First-principles data

With r2SCAN meta-GGA, we obtain for Ca3Pd3Ge in Cmcm a maximum ρλ over the transport axes of 36.9 ×10⁻¹⁶ Ω m².
Calculations on amorphous Si23Sb5S62Te10 with r²SCAN+rVV10 (remark: a learned potential made the glass; this method failed its lab check; its conductivities tend to be low) yield a kAF (T = 600 K) of 0.176 W/mK.
Calculations on rhombohedral RbMnBrCl2 in R-3m with r²SCAN+U+rVV10 yield an average QTAIM charge of Rb of 0.89 e, an average QTAIM charge of Mn of 1.40 e, an average QTAIM charge of Br of -0.74 e and an average QTAIM charge of Cl of -0.77 e.
With r2SCAN meta-GGA, we obtain for orthorhombic BaAgP3O9 in P212121 a C11 of 46.5 GPa, a C12 of 34.0 GPa, a C13 of 30.7 GPa, a C22 of 66.3 GPa, a C23 of 26.4 GPa and a C33 of 75.8 GPa.
Calculations on orthorhombic BaSr7Ca5 in Imm2 with r2SCAN meta-GGA yield a Ba 5d PDOS at EF (states/eV/Ba atom) of 0.70, a Sr 4d PDOS at EF (states/eV/Sr atom) of 0.87 and a Ca 3d PDOS at EF (states/eV/Ca atom) of 0.56.
With r2SCAN meta-GGA, we obtain for the 119Sn Mössbauer effect in orthorhombic Y3IrSn2 in Pnma a mean isomer shift δ with respect to CaSnO3 or SnO2 of 1.75 mm/s.
Calculations on monoclinic CaGe4O9 in C2 (at 600 K) with r2SCAN meta-GGA yield a phononic part of the thermal conductivity for heat flow along the crystallographic a axis of 2.4 W/mK, a lattice thermal conductivity along the b axis of 1.8 W/mK and a lattice thermal conductivity along the c axis of 4.3 W/mK.
Calculations on CeSb3S6 in P21/m with r²SCAN+rVV10 yield a magnitude of ms(Ce) with SOC of 0.96 Bohr magnetons and a total spin mag. moment incl. SO coupling of 0.98 μB per formula unit.
Calculations on monoclinic Co3Ag4Cu in P2/m with MS0 (remark: doubtful: it includes the strain energy of another functional's geometry) yield a ΔEf of 0.2 eV atom⁻¹.
Calculations on hexagonal ordered TaTe1.5Se0.5 in P-6m2 with r²SCAN+rVV10 yield a Ta 5d PDOS at EF (states/eV/Ta atom) of 0.92, a Te 5s PDOS at EF (states/eV/Te atom) of 0.007, a Te 5p PDOS at EF (states/eV/Te atom) of 0.15 and a Se 4p PDOS at EF (states/eV/Se atom) of 0.12.
Calculations on Ag3InAl2Se6 in I-4 with MACE-MPA-0 (machine-learned potential) yield an elastic constant C44 of 19.28 GPa, a Poisson's ratio (Hill) of 0.360, an aggregate compressional wave velocity VP of 3.631 km/s, a speed of sound (shear waves, polycrystal) of 1.698 km/s and an elastic-constant Debye temperature TD of 190.7 K.
With r²SCAN+rVV10 with HSE06 band edges, we obtain for Pm-3m HoTl(100) on Fm-3m NaCl(100) (remark: this method failed a lab check: a barrier's change between two metals on one substrate; 4f levels left out) a Schottky barrier Φn of 0.979 eV and a Schottky barrier Φp of 5.71 eV.
Calculations on K3HP2O6F2 in Cc with r2SCAN meta-GGA yield a density ρ of 2.67 g/cc, an energy above the convex hull of competing phases of -5 meV atom⁻¹ and an energy of cohesion of 4.63 eV atom⁻¹.
Calculations on F on O's site in BaGeTeO6 in P312 with HSE06 hybrid DFT (remark: further charges may be stable) yield a (+/-) level relative to the valence band maximum of 3.74 eV and a (+/-) level's depth below the conduction band minimum of 1.28 eV.
Calculations on cotunnite-type thorium disulphide (at 600 K) with r2SCAN meta-GGA yield a frequency below which phonons contribute 50% of κL of 42 cm⁻¹ and a frequency below which phonons contribute 90% of κL of 196 cm⁻¹.
Calculations on tetragonal Co2Ir4GaAl in P4/mmm with r²SCAN+rVV10 yield a ΔEf of -0.3 eV atom⁻¹.
Calculations on orthorhombic AlBS3 in Cmc21 (at 600 K) with r²SCAN+rVV10 yield a phonon frequency at 50% of cumulative κ_lat (grain size 100 nm) of 114 cm⁻¹ and a phonon frequency at 90% of cumulative κ_lat (grain size 100 nm) of 255 cm⁻¹.
Calculations on a cubic Sc3MgN(100) slab in Pm-3m with r2SCAN meta-GGA yield a surface energy per unit area of 1.3 J/m2.
With r2SCAN meta-GGA, we obtain for orthorhombic Y2IrSb in Amm2 an absorption cross section per unit volume of a small sphere in water from 400 to 700 nm of 14 μm²/μm³ and an absorption cross section per unit volume of a small sphere in water from 700 to 1350 nm of 5.6 μm²/μm³.
Calculations on amorphous Ta64Ti26Zr10 oxide with r²SCAN with HSE06's shift (remark: a learned potential made the glass) yield a calculated Eg (Tauc) of 4.438 eV and an index of refraction at 633 nm of 2.225.
With r2SCAN meta-GGA, we obtain for alpha-silver vanadium trioxide an εs of 9.
With HSE06 hybrid DFT, we obtain for rhombohedral zirconium nitride bromide in R-3m a calculated monolayer bandgap Eg of 2.59 eV.
With r2SCAN meta-GGA, we obtain for monoclinic SrCuP2O7 in P21/c a hull distance of 0.0 meV atom⁻¹, an energy of cohesion of 5.38 eV atom⁻¹ and a density ρ of 3.95 g/cc.
Calculations on V_F in orthorhombic palladium(IV) fluoride in Fdd2 (site 16b at 0.11 0.09 0.78) with r²SCAN with HSE06 band edges yield a number of unpaired electrons in the 0 charge state of 1.
With r²SCAN+rVV10, we obtain for Sn2GeSe6 in P-3m1 a ΔEf of -0.3 eV atom⁻¹.
With HSEsol, we obtain for tetragonal Rb8Na16TaSb7Se32 in I-42m a magnetization M of 0.0 μB/atom.
With r²SCAN+rVV10 with HSE06 band edges, we obtain for Cl_S in orthorhombic BaTeS3 in Pnma (site 4c at 0.13 0.25 0.56) a (+/0) level relative to the valence band maximum of 1.39 eV, a (+/0) level's depth below the conduction band minimum of 1.29 eV, a (0/-) level relative to the valence band maximum of 1.68 eV and a (0/-) level's depth below the conduction band minimum of 1.00 eV.
Calculations on Cu3VS4(110) on a Si(110) substrate, lattice match 2 with r²SCAN+rVV10 yield a work of separation (WoS) of 1.21 J/m2, a shortest interfacial contact distance of 2.20 Å and an interfacial dipole energy of -1.06 eV.
Calculations on tetragonal CoPtAs in P4/nmm with r²SCAN-L yield a ΔEf of -0.1 eV atom⁻¹.
With r2SCAN meta-GGA, we obtain for Sr3Ga11 in Immm a lightness (L*) of 83, an a* value of 0.00, a yellowness (b*) of 0.00 and a CIELAB chroma C* of 0.00.
With r2SCAN meta-GGA, we obtain for trigonal Ca3Au8Bi in P3m1 a DOS at EF with SOC of 0.34 per eV per atom.
With r²SCAN+rVV10, we obtain for rhombohedral Mn2AsTe2 in R-3m a layer thickness between outermost atomic planes of 6.28 Å, a monolayer strain on release from the crystal of -2.0 %, an interlayer distance in the bulk crystal of 9.15 Å and a shortest interatomic distance between layers of 3.78 Å.